Calculated properties

## tetragonal Ba2YO4 (#139)
r²SCAN, with the LDA for the positron results
positron bulk lifetime τb: 179.6 ps